| Crystal | Space group | Functional | Distance to the next valence band [eV] |
|---|---|---|---|
| hexagonal Ca5 F1 O12 P3 | P6₃/m | r²SCAN | 0.00 |
| orthorhombic O6 Pb3 U1 | Pnma | r²SCAN | 0.00 |
| monoclinic Pa1 Rb3 S6 Sr2 | C2/m | r²SCAN+rVV10 | 0.07 |
| rhombohedral Cl6 Cu2 K1 Tl1 | R3̄ | r²SCAN+rVV10 | 0.00 |
| monoclinic Ba2 O7 V2 | C2/m | r²SCAN | 0.04 |
| CsSbF4 | Pbam | r²SCAN | 0.00 |
| monoclinic Rb1 S4 Tl1 W1 | P2₁/m | r²SCAN+rVV10 | 0.02 |
| hexagonal As4 Ga1 Na3 Sr3 | P6₃mc | r²SCAN+rVV10 | 0.16 |